Calculated properties

Na2SeI6 (space group R-3, no. 148); r2SCAN+rVV10; cohesive energy per atom: 2.14 eV atom⁻¹; theoretical density: 4.53 g cm⁻³; formation energy E_f calculated with spin–orbit coupling (SOC): -0.612 eV atom⁻¹